Simulation summary

We ran DFT (r2SCAN) on ZrKF5 in #71 (biaxially strained by -1.5% in the (001) plane) and found that its calculated lowest direct band-gap energy E_dir is 6.792 eV.